Calculated properties

compound & symmetry & system & method & index of refraction at 589 nm (excitons included) \\
\hline
ScY₃O₆ & R-3 & +2% uniaxial deformation along [11-20] & HSE06+BSE & 2.061 \\